| Crystal | Symmetry | Functional | Result |
|---|---|---|---|
| SrCoRuO6 | P312 | r2SCAN+U shifted to the HSE06 gap | refractive index at 589 nm (across c) 2.20; refractive index at 589 nm (along c) 2.54 |
| AlNaO3Rb2 | C2/m | r2SCAN shifted to the HSE06 gap | refractive index at 589 nm (at 50° from c) 1.65; refractive index at 589 nm (along b) 1.65; refractive index at 589 nm (at 38° from a) 1.67 |